DFT results

1. Au(111) contact on CaF2(111): r2SCAN+rVV10 with HSE06 band edges (remark: this method failed a lab check: a barrier's change between two metals on one substrate) Schottky barrier height for electrons 4.57 eV, Schottky barrier height for holes 4.92 eV
2. cubic La(100) contact on LaOBr(001): r2SCAN+rVV10 with HSE06 band edges (remark: this method failed a lab check: a barrier's change between two metals on one substrate) Schottky barrier height for electrons 0.55 eV, Schottky barrier height for holes 4.48 eV
3. PrMg2(100) contact on AlNbO4(001): r2SCAN+rVV10 with HSE06 band edges (remark: this method failed a lab check: a barrier's change between two metals on one substrate; 4f levels left out) Schottky barrier height for electrons 0.308 eV, Schottky barrier height for holes 4.81 eV
4. Pm-3m Ba3SnO(110) on Fd-3m MgSc2S4(110): r2SCAN+rVV10 with HSE06 band edges (remark: this method failed a lab check: a barrier's change between two metals on one substrate) Schottky barrier height for electrons 0.02 eV, Schottky barrier height for holes 2.59 eV
5. film of Li(110) on LaScO3(100): r2SCAN+rVV10 with HSE06 band edges Schottky barrier height for electrons 1.21 eV
6. PdGa(100) contact on Lu2Ti2O7(100): r2SCAN+rVV10 with HSE06 band edges (remark: this method failed a lab check: a barrier's change between two metals on one substrate) Schottky barrier height for electrons 1.40 eV, Schottky barrier height for holes 2.87 eV
7. C54-TiSi2(111) contact on Si(001) with W_Ti at the interface, 1.12×10¹⁴ per cm²: r2SCAN (remark: an idealized interface; this method failed its lab check) Φ_Bn 0.32 eV, p-type Schottky barrier height 0.46 eV
8. amorphous Ti0.6Si0.4O2/Si gate stack: r2SCAN with hybrid band edges (remark: a learned potential made the glass; this method failed its lab check) CBO (barrier for electrons) 0.97 eV, VBO (barrier for holes) 4.032 eV
9. Fm-3m ScS(100) on Fddd RuAl2(101): r2SCAN+rVV10 with HSE06 band edges (remark: this method failed a lab check: a barrier's change between two metals on one substrate) Schottky barrier height for electrons 0.84 eV, Schottky barrier height for holes -0.24 eV
10. P4/mmm TiAlN2(001) [rock salt (100)] on I-4 Cu2ZnGeTe4(001): r2SCAN+rVV10 with HSE06 band edges (remark: this method failed a lab check: a barrier's change between two metals on one substrate) Schottky barrier height for electrons 0.01 eV, Schottky barrier height for holes 0.38 eV
11. Si(100)–La5Si3 interface, with segregated Pt: r2SCAN with HSE06 band edges (remark: this method failed its lab check) Schottky barrier height for electrons 0.41 eV, Schottky barrier height for holes 0.71 eV
12. Y2BiO2(103) contact on rhombohedral BaTiO3(11-20): r2SCAN+rVV10 with HSE06 band edges (remark: this method failed a lab check: a barrier's change between two metals on one substrate) Schottky barrier height for electrons 0.253 eV, Schottky barrier height for holes 3.41 eV
13. 6H-SiC(000-1)–LaZn5 interface: r2SCAN with HSE06 band edges (remark: this method failed its lab check) Schottky barrier height for electrons 2.10 eV, Schottky barrier height for holes 0.81 eV
14. Sb(0001) contact to monolayer WSe2: r2SCAN+rVV10 with HSE06 band edges (remark: this method failed a lab check: a barrier's change between two contacts, against spectra) Schottky barrier height for electrons 0.627 eV, Schottky barrier height for holes 1.12 eV
15. amorphous Ho0.7Ta0.3O1.8/GaN gate stack: r2SCAN with hybrid band edges (remark: a learned potential made the glass; this method failed a lab check: barrier for electrons; 4f levels left out) CBO (barrier for electrons) 1.797 eV
16. TaB(010) contact on NaTlO2(10-11): r2SCAN+rVV10 with HSE06 band edges (remark: this method failed a lab check: a barrier's change between two metals on one substrate) Schottky barrier height for electrons -0.206 eV, Schottky barrier height for holes 2.03 eV
17. CoAl(100) contact on La4Ti3O12(0001): r2SCAN+rVV10 with HSE06 band edges (remark: this method failed a lab check: a barrier's change between two metals on one substrate) Schottky barrier height for electrons 0.63 eV, Schottky barrier height for holes 3.86 eV
18. FeNi3(110) contact on B6O(01-12): r2SCAN+rVV10 with HSE06 band edges (remark: this method failed a lab check: a barrier's change between two metals on one substrate) Schottky barrier height for electrons 1.13 eV, Schottky barrier height for holes 1.67 eV
19. Cmcm ZrSi(010) on Pnma CaZrO3(100): r2SCAN+rVV10 with HSE06 band edges (remark: this method failed a lab check: a barrier's change between two metals on one substrate) Schottky barrier height for electrons 1.25 eV, Schottky barrier height for holes 4.39 eV
20. Pm-3m SmRh(110) on Fm-3m RbH(110): r2SCAN+rVV10 with HSE06 band edges (remark: this method failed a lab check: a barrier's change between two metals on one substrate; 4f levels left out) Schottky barrier height for electrons 0.62 eV, Schottky barrier height for holes 3.28 eV
21. NbO(100) contact on Zn2SnO4(001) [spinel (100)]: r2SCAN+rVV10 with HSE06 band edges (remark: this method failed a lab check: a barrier's change between two metals on one substrate) Schottky barrier height for electrons -0.575 eV, Schottky barrier height for holes 3.39 eV
22. film of TiN(001) on La-terminated La2SiO5(010): r2SCAN+rVV10 with HSE06 band edges Schottky barrier height for electrons 1.61 eV
23. O-terminated diamond(100)–HfRh interface: r2SCAN with HSE06 band edges (remark: this method failed its lab check) Schottky barrier height for electrons 3.33 eV, Schottky barrier height for holes 1.97 eV
24. Al(100) contact on Cu2HgGeS4(001): r2SCAN+rVV10 with HSE06 band edges (remark: this method failed a lab check: a barrier's change between two metals on one substrate) Schottky barrier height for electrons -0.0171 eV, Schottky barrier height for holes 1.10 eV